Hf2OsRhP2 (space group P21/m); DFT-r2SCAN; cell volume V (Z = 2) 180.1 Å³
B2AsP (space group P-4m2); DFT-HSE06; volume of the conventional unit cell (4 atoms) 50.06 Å³
C6H4ClNO2 (space group P1); HSE06+D3(BJ); unit cell volume 157.0 Å³; number of formula units Z 1; volume per atom 11.21 Å³
TiSb2 (space group I4/mcm); DFT-r2SCAN; volume of the unit cell (Z = 4) 260.8 Å³
LaGa4 (space group I4/mmm); DFT-HSE06; unit-cell volume (10 atoms) 205.9 Å³
1T-CrTe2 (space group P-3m1); DFT-PBE; cell volume 78.90 Å³; number of formula units Z 1
Zr2NiGeSi (space group C2/m); vdW-DF3-opt2; cell volume 325.6 Å³; number of atoms in the cell 20
TiSi2N4 (space group C2/m); DFT-r2SCAN; conventional cell volume (28 atoms) 326.5 Å³
BaBeTe2 (space group P3m1); DFT-PBE; unit cell volume 150.0 Å³; number of atoms in the cell 4; volume per atom 37.51 Å³
ordered Ge0.25Si0.75 (space group I-42d); MACE-MPA-0 (machine-learned potential); volume of the unit cell 337.5 Å³; number of atoms in the cell 16
hcp Ru (space group P63/mmc); DFT-PBEsol; volume of the conventional unit cell (2 atoms) 26.59 Å³; volume per atom 13.29 Å³
Na2SrCl4 (space group Cmcm); DFT-r2SCAN; volume of the conventional unit cell (28 atoms) 696.1 Å³